Calculated properties

r2SCAN run on Ba5Zn2Sn (I4/mcm) finished: ρλ figure of merit along the worst transport axis = 114 ×10⁻¹⁶ Ω m², transport spin polarization = 14 %
r2SCAN run on MoNi3Zn2 (P4/mmm) finished: ρλ figure of merit along the worst transport axis = 11.7 ×10⁻¹⁶ Ω m²
r2SCAN run on BaLaZn4 (P6/mmm) finished: ρλ figure of merit along the worst transport axis = 41.1 ×10⁻¹⁶ Ω m²
r2SCAN run on La8Ir3Pt2 (P-1) finished: ρλ figure of merit along the worst transport axis = 37.2 ×10⁻¹⁶ Ω m²
r2SCAN run on ZrNi2P2 (I4/mmm) finished: ρλ figure of merit along the worst transport axis = 17.3 ×10⁻¹⁶ Ω m²
r2SCAN run on TiV2As3 (Pmc2_1) finished: ρλ figure of merit along the worst transport axis = 352 ×10⁻¹⁶ Ω m²
r2SCAN run on ordered Hf2Sn0.5Ge0.5 (P4/mcc) finished: ρλ figure of merit along the worst transport axis = 35.3 ×10⁻¹⁶ Ω m²